Simulation summary

Task: estimate the r²SCAN result for the (10-14) surface of YZnGe (P63/mmc).
Answer: surface formation energy 1.19 J/m²